{"compound": "Cd2SO", "space_group": "P-4m2, tetragonal", "method": "r²SCAN0", "remark": "doubtful: it includes the strain energy of another functional's geometry", "energy of mixing from CdS and CdO in the F-43m structure [meV/atom]": 62.65}